anatase (TiO₂) | HSEsol (remark: the highest of several in any direction) | zone-center LO phonon frequency: 901 cm⁻¹
scheelite-type BaMoO₄ (I4₁/a, No. 88) | revPBE (remark: the highest of several in any direction) | zone-center LO phonon frequency: 870 cm⁻¹
cubic NbC | r2SCAN+D4 (remark: the same as its TO mode, since it is a metal in this method) | zone-center LO phonon frequency: 516 cm⁻¹